Calculated properties

Task: estimate the r2SCAN+U+rVV10 result for V2OCl4 [P21/m].
Answer: E_f -1.7 eV/atom

Task: estimate the DFT-PBEsol result for tetragonal NaAlGe (sodium aluminum germanide) [No. 129].
Answer: E_f -0.2 eV/atom

Q: What does DFT (r2SCAN) give for ScAl3O6 [Cc]?
A: The E_f is -3.4 eV/atom.

Q: What does DFT (r2SCAN) give for monoclinic Ga3BN4 [No. 8]?
A: The E_f is -0.6 eV/atom.